DFT results

At the r²SCAN level, Ba2LaInO5 (space group Pna21) shows a total spin moment per formula unit of 0.00 μB. According to r2SCAN+U, monoclinic CaCrSi₂O₆ (space group C2/c, #15) has a total spin moment per formula unit of 0.00 μB. According to r²SCAN, orthorhombic Fe₄ZnAl (space group Cmcm, #63) has a total spin moment per formula unit of 10.07 μB. At the PBEsol level, tetragonal TiPt₅Si (space group P4/mmm, #123) shows a total spin moment per formula unit of 0.00 μB. According to HSEsol, cubic Ca₃VO₄ (space group Pm3̄m, #221) has a total spin moment per formula unit of 0.00 μB. According to PBEsol, cubic Li₂AlSb (space group F4̄3m, #216) has a total spin moment per formula unit of 0.00 μB. At the r²SCAN level, tetragonal dicobalt phosphide (Co₂P) (space group P4/nmm, #129) shows a total spin moment per formula unit of 0.00 μB. At the PBEsol level, TmPd2Sn (space group Fm-3m) (remark: other calculations of this phase find no net moment) shows a total spin moment per formula unit of 1.44 μB. According to r²SCAN, EuTaO4 (space group C2/c) has a total spin moment per formula unit of 6.0 μB. At the r²SCAN level, UCoGa (space group P-62m) (remark: doubtful) shows a total spin moment per formula unit of 1.62 μB. According to r2SCAN+U, triclinic Ti₃O₄ (space group P1, #1) has a total spin moment per formula unit of 0.00 μB. At the r²SCAN level, trigonal PtSi₃ (space group P3̄m1, #164) shows a total spin moment per formula unit of 0.00 μB. At the r²SCAN level, hexagonal Si₉N₁₁ (space group P6/m, #175) shows a total spin moment per formula unit of 0.00 μB. According to r²SCAN, trigonal Co₃NiCu₈ (space group P3̄m1, #164) (remark: other calculations of this phase find no net moment) has a total spin moment per formula unit of 5.84 μB. At the r²SCAN level, orthorhombic LaRuIr₂Si₂ (space group Imma, #74) shows a total spin moment per formula unit of 0.19 μB. At the r2SCAN+rVV10 level, tetragonal Hf₂TiO₆ (space group P4₂/mnm, #136) shows a total spin moment per formula unit of 0.00 μB. At the r²SCAN level, rhombohedral Sc₂B₃H (space group R3̄m, #166) shows a total spin moment per formula unit of 0.00 μB. According to LDA, monoclinic Cs₂Cu₂CrTe₄ (space group C2/m, #12) has a total spin moment per formula unit of 2.83 μB. According to r2SCAN+D4, orthorhombic RhBi₃ (space group Pnma, #62) has a total spin moment per formula unit of 0.00 μB. According to PBEsol, orthorhombic Cu₃ZnO₄ (space group Cmmm, #65) (remark: doubtful; another spin order may be lower) has a total spin moment per formula unit of 1.09 μB. According to r²SCAN, orthorhombic GaSbTe (space group Pnma, #62) has a total spin moment per formula unit of 0.00 μB. At the r²SCAN level, hexagonal Fe₃PdSb₄ (space group P6₃/mmc, #194) shows a total spin moment per formula unit of 0.00 μB. According to PBEsol, tetragonal SmRu₂Si₂ (space group I4/mmm, #139) (remark: other calculations of this phase find no net moment) has a total spin moment per formula unit of 5.74 μB. According to r2SCAN+rVV10, tetragonal La₄Fe₂AlGaC₂ (space group I4/mmm, #139) (remark: another spin order may be lower) has a total spin moment per formula unit of 2.52 μB.